First-principles data

LiY₃Si₂O₈F₂ (C2/c, #15) by r2SCAN -> compression modulus 117 GPa
delafossite YCuO₂ (R3̄m, #166), temp. 300 K by r2SCAN -> frequency below which phonons contribute 50% of κL 55 cm-1, frequency below which phonons contribute 90% of κL 145 cm-1
NbVFe2Sb2 (Pm) by r2SCAN -> d ln μ/d ln V of the magnetic moment μ 12.2, bulk modulus B 123 GPa
NiPS (P2₁/c, #14) by r2SCAN -> number of 3d electrons per nickel atom in filled states 8.7, band center ε_3d − EF of occupied Ni states -3.27 eV, number of 3p electrons per phosphorus atom in filled states 3.4, band center ε_3p − EF of occupied P states -4.78 eV, number of 3p electrons per sulfur atom in filled states 4.5, band center ε_3p − EF of occupied S states -5.07 eV
Au₅Sb₄ (I4/m, #87) by r2SCAN+rVV10 -> width of the hyperbolic region 0.00 eV, average imaginary part of the interband relative permittivity (800–2500 nm) 52
C₈H₁₀CoN₄O₆S₂ (P1̄, #2) by r2SCAN+rVV10 -> net spin moment 0.10 Bohr magnetons per atom
CaRu₄Sn₆ (I4̄2m, #121), neutral Sn vacancy defect, 8i, frac. coords. 0.18 0.18 0.71, μ_Sn at the Sn-rich limit by r2SCAN -> defect formation energy (no ionic relaxation) 3.51 eV, change in total magnetization 0.0 Bohr magnetons
molybdenite (molybdenum(IV) sulfide) (P6₃/mmc, #194), La substituting for Mo by r2SCAN+rVV10 with HSE06 band edges (remark: further charges may be stable) -> zero-phonon energy for electron capture at a centre of charge 0 1.08 eV, E_rel (e⁻ capture at q = 0) 0.03 eV, luminescence band maximum for radiative capture of an electron by the defect with charge 0 1.05 eV, emission FWHM at room temperature for electron capture in charge state 0 0.09 eV
ordered BeSn₀.₅Ge₀.₅P₂ (I4̄, #82) by PET-OMat-S+D3(BJ) (machine-learned potential) -> average volume per atom 18.2 Å3/atom
Ag₃SiP₇ (P2₁/m, #11), electrons in the conduction band by HSE06 + spin-orbit coupling -> (PF/τ)_max (300 K) 8.2 ×10¹⁰ W/(m K² s), (PF/τ)_max (600 K) 22 ×10¹⁰ W/(m K² s), (PF/τ)_max (900 K) 35 ×10¹⁰ W/(m K² s)
MgIn₂Bi (P4/mmm, #123) by r2SCAN+rVV10 -> principal EFG component Vzz at the Mg site 1.09 ×10²¹ V/m², EFG asymmetry (Mg) 0.00, magnitude of CQ(Mg) 5.26 MHz, highest NQR transition frequency for Mg 1.58 MHz, principal EFG component Vzz at the In site 6.29 ×10²¹ V/m², EFG asymmetry (In) 0.80
Mo₄Al (I4/m, #87) by r2SCAN -> interband ε2 at 0.5 eV 58, interband ε2 at 0.75 eV 56, interband ε2 at 1 eV 42, interband ε2 at 1.25 eV 34, interband ε2 at 1.5 eV 37, interband ε2 at 2 eV 40